DFT results

Within r2SCAN, Ti3CoIr2 [Cmmm] is found to have a net magnetic moment of 0.00 μB per atom.